When Si: silicon with 1 Li and 1 H added, and 1 Si removed, in charge state −2, structure 10f890 is calculated with PBEsol, the energy from the start is -0.55 eV.